DFT results

Crystal & Space group & Functional & Remark & Formation energy [eV per atom] \\
\hline
Li4Mo3O8 & C2 & r²SCAN+U & - & -2.1 \\
Mg2GaPN4 & Pmn21 & DFT-r2SCAN & - & -1.0 \\
RbPr2CuS4 & Cmcm & r²SCAN+rVV10 & - & -1.9 \\
CsScUSe5 & Cmcm & r²SCAN+rVV10 & - & -1.6 \\
Li2NbVTe4 & P-6m2 & DFT-PBEsol & - & -0.6 \\
PtIn2Bi2Se2 & C2/m & r²SCAN+rVV10 & - & -0.4 \\
MoPt2Cu & P4/mmm & DFT-HSE06 & doubtful: it includes the strain energy of another functional's geometry & -0.3 \\
Mg2MnTi2S6 & C2/m & DFT-r2SCAN & - & -1.5 \\
ordered SiSe0.25S1.75 & Cccm & r²SCAN+rVV10 & - & -0.7 \\
Ti2B2C & P63/mmc & DFT-r2SCAN & - & -1.0 \\
LiPd7 & Fm-3m & DFT-r2SCAN & - & -0.2 \\
CaNi3(CO3)4 & R32 & r²SCAN+U & - & -1.7 \\
ZrTa4Nb5 & P4/mmm & DFT-r2SCAN & - & 0.0 \\
SrFe4O8 & P-1 & r²SCAN+U & - & -1.7 \\
Na2LiCoH6 & Fm-3m & DFT-HSE06 & - & -0.3 \\
Rb3AcSc2Te6 & C2/m & r²SCAN+rVV10 & - & -1.5 \\
tetragonal Fe3B & I-4 & DFT-r2SCAN & - & -0.1 \\
VCdI4 & C2/m & r²SCAN+D3(BJ) & - & -1.0 \\
V2MoRe & F-43m & DFT-PBEsol & - & -0.2 \\
HfPd2Zn & Fm-3m & DFT-r2SCAN & - & -0.7 \\
Ga4AlP2N2Sb & Imm2 & DFT (LDA) & doubtful: it includes the strain energy of another functional's geometry & -0.4 \\
AgAu3O4 & P1 & DFT-PBEsol & - & -0.1 \\
ZnIn3Al3SnN8 & P1 & r²SCAN+rVV10 & - & -0.7 \\
RbF·H2O & Pnma & r²SCAN+rVV10 & - & -1.8 \\